First-principles data

| crystal | space group | method | result |
|---|---|---|---|
| Ga6PAs5 | Cm, #8 | DFT-PBE | unit cell volume 557.1 Å³; number of formula units Z 2 |
| ε-iron monosilicide | P2_13, #198 | DFT (LDA) | conventional cell volume (Z = 4) 83.95 Å³ |
| Sc2ZrAg intermetallic | Fm-3m, #225 | DFT-r2SCAN | cell volume V 345.6 Å³; number of atoms in the cell 16; volume per atom 21.60 Å³ |
| LuTi2Al2Ga2 intermetallic | Imm2, #44 | DFT-r2SCAN | unit-cell volume (14 atoms) 244.1 Å³ |
| In3Al2Ga2Sb2As5 | Cm, #8 | r2SCAN+D3(BJ)-ATM | cell volume V 741.1 Å³; number of formula units Z 2 |
| trirutile magnesium antimonate | - | DFT-r2SCAN | volume of the conventional unit cell (18 atoms) 201.8 Å³ |
| Ba2GaSbO | P2_1/m, #11 | r2SCAN+rVV10 | conventional cell volume (10 atoms) 298.6 Å³ |
| CoRhAg14 | Cmmm | PET-OMat-S (machine-learned potential) | conventional cell volume 549.3 Å³; number of formula units Z 2 |